Simulation summary

[r²SCAN+rVV10] SnAuSe4 (C2/m, #12): cell volume per atom = 22.9 A^3/atom
[DFT-PBEsol] FeB-type MnB (Pnma, #62), (100) plane strained biaxially by +2%, remaining dimensions unchanged: lowest optical phonon frequency at Γ (imaginary shown as negative) = 229.6 1/cm
[DFT-PBEsol] PbInTi4 (C2/m, #12), periodic 2/2 multilayer: formation energy from the elements = -0.16 eV/atom
[DFT-HSE06] Ti2La2SiO9 (C2/m, #12): calculated band-gap energy = 4.25 eV
[rev-vdW-DF2] CaPS3 (R-3), +1.5% uniaxial strain along [1-100]: E(ε) − E(0) = 0.952 meV/atom, σ_uniaxial (tensile > 0) = 0.875 GPa
[DFT-r2SCAN] NiPt (P2/m): cell volume per atom = 13.3 A^3/atom
[DFT-r2SCAN] ZnIr9Mn2 (P4/mmm, #123): Mn spin moment magnitude (with SOC) = 3.32 Bohr magnetons
[DFT-r2SCAN] In4RuSr (Cmcm, #63): mean atoms-in-molecules (AIM) basin volume for Sr = 19.8 Å³, mean atoms-in-molecules (AIM) basin volume for Ru = 23.1 Å³, mean atoms-in-molecules (AIM) basin volume for In = 26.0 Å³
[HSE06+D3] VMoReSe5Te (Cm, #8): minimum distance from Re to its nearest neighbors = 2.479 angstrom, maximum first-shell bond length around rhenium = 2.487 angstrom
[r²SCAN+rVV10] InCuKCl5 (C2/c, #15): cell volume per atom = 25.7 A^3/atom
[DFT-r2SCAN] Zn3Cu4Ni (C2/m, #12): R(450 nm) = 64 %, R(550 nm) = 71 %, R(633 nm) = 72 %, R(650 nm) = 73 %
[r²SCAN+rVV10] ZrIn2I6 (R-3, #148): calculated band gap of the monolayer = 1.55 eV, calculated lowest single-layer direct bandgap = 1.60 eV, calculated monolayer band gap with spin-orbit coupling = 1.49 eV